{"compound": "MoPtGe", "space_group": "Pnma", "method": "r²SCAN", "volume of the unit cell [Å³]": 182.5, "number of atoms in the cell": 12}
{"compound": "Ba2MgCaSe4", "space_group": "P2/m", "method": "r2SCAN+D3(BJ)", "cell volume V [Å³]": 232.5, "number of atoms in the cell": 8}
{"compound": "titanium disulfide (TiS2)", "space_group": "P-3m1", "method": "LDA", "volume of the unit cell [Å³]": 51.66, "number of formula units Z": 1}
{"compound": "YCuAs2", "space_group": "I4/mmm", "method": "r²SCAN", "cell volume V (16 atoms) [Å³]": 299.9}
{"compound": "Ta4Al2CN", "space_group": "P-31m", "method": "r²SCAN", "unit-cell volume [Å³]": 336.3, "number of formula units Z": 3}
{"compound": "ordered InAs0.75Sb0.25", "space_group": "Pmm2", "method": "GFN1-xTB (tight binding)", "unit cell volume [Å³]": 237.2, "number of atoms in the cell": 8}
{"compound": "Ti2S", "space_group": "P63/mmc", "method": "r²SCAN", "unit cell volume [Å³]": 96.34, "number of formula units Z": 2}
{"compound": "MgPb3O4", "space_group": "I4mm", "method": "rev-vdW-DF2", "volume of the unit cell [Å³]": 311.6, "number of formula units Z": 2}
{"compound": "Cs3F2Br", "space_group": "P-3m1", "method": "r²SCAN", "conventional cell volume [Å³]": 197.5, "number of formula units Z": 1, "volume per atom [Å³]": 32.91}
{"compound": "Sr2Ga3", "space_group": "Fdd2", "method": "PBEsol", "unit cell volume (40 atoms) [Å³]": 1017}
{"compound": "La3In2", "space_group": "Immm", "method": "HSE06", "cell volume V [Å³]": 324.2, "number of formula units Z": 2}
{"compound": "CuPd2Te2", "space_group": "C2", "method": "r²SCAN", "cell volume (10 atoms) [Å³]": 210.2}